Computed values

Formula; Symmetry; Functional; Valence-band separation Ev1 − Ev2 [eV]
triclinic C7H8CuIN2O2; P-1, #2; r2SCAN+rVV10; 0.15